Simulation summary

Formula & Space group & Theory & Result \\
\hline
La6Bi3Sb2Te & C2/m & r2SCAN+rVV10 & volume of the unit cell 849.4 Å³; number of atoms in the cell 24 \\
WHfO$_{5}$ & #26 & r2SCAN & volume of the unit cell (Z = 2) 233.8 Å³ \\
AlB$_{4}$N$_{3}$As$_{2}$ & #8 & PBEsol & volume of the unit cell 202.4 Å³; number of atoms in the cell 20 \\
TlIO3 & R3m & r2SCAN & volume of the unit cell (hexagonal axes) 278.4 Å³; number of atoms in the cell 15; volume per atom 18.56 Å³ \\